Computed values

6H-CdI2 [P-3m1] | HSE06 hybrid DFT | calculated band gap: 3.14 eV [expt.: CdI2 (hexagonal): band gap 3.47 eV]
RbTlHg2Br8 [P-1] | r²SCAN+rVV10 | mean Bader basin volume (Rb): 30.0 Å³ | mean Bader basin volume (Tl): 19.6 Å³ | mean Bader basin volume (Hg): 24.4 Å³ | mean Bader basin volume (Br): 37.6 Å³
BiAuO3 [Pnma] | HSE06 hybrid DFT | calculated band gap: 2.02 eV
SrZn2SnGe [I4mm] | PET-OMAD-S (machine-learned potential) | volume: 21.9 Å³ per atom
CaAl2Ge2 [P-3m1] | r2SCAN meta-GGA | nearest neighbours (Al–Ge): 2.53 Å | nearest neighbours (Ca–Ge): 3.05 Å
K3Y3HfSe8 [R-3m] | r²SCAN+rVV10 shifted to the HSE06 gap | calculated onset above band gap: 0.40 eV | onset of direct absorption at 10 per μm: 3.35 eV | direct absorption at 589 nm: 0.00 per μm | efficiency of an ideal solar cell 0.5 μm thick by direct absorption: 8.2 %
TiAl3(001) (I4/mmm)/K2PtCl6(110) (Fm-3m) | r²SCAN+rVV10 with HSE06 band edges (remark: this method failed a lab check: a barrier's change between two metals on one substrate) | electron barrier: 0.312 eV | hole barrier: 2.61 eV
Hf16AgC12S8 [R3m] | r2SCAN meta-GGA | shear modulus: 36 GPa | Young's modulus: 95 GPa